| Compound | Space group | Functional | Result |
|---|---|---|---|
| monoclinic Mg₂Ge₂PSb₃ | C2 | HSE06 hybrid DFT | theoretical E_gap 1.19 eV |
| triclinic InMnAgTe₃ | P1 | r2SCAN+rVV10 | net spin moment 0.00 μB per atom |